Calculations on WNi8 (I4/mmm) with r²SCAN yield a lowest optical phonon at the zone centre (negative if imaginary) of 149.1 cm⁻¹. With SevenNet-l3i5 (machine-learned potential), we obtain for tetragonal Zn3BN3 (P4/mmm) a lowest optical phonon at the zone centre (negative if imaginary) of -41.32 cm⁻¹. With r²SCAN, we obtain for trigonal InAl5As3Sb3 (P3m1) (-0.5% biaxial strain in the (11-20) plane) a lowest optical phonon at the zone centre (negative if imaginary) of 34.50 cm⁻¹. With PET-OMat-S (machine-learned potential), we obtain for orthorhombic CePtZn2 (Cmcm) a lowest optical phonon at the zone centre (negative if imaginary) of 66.92 cm⁻¹.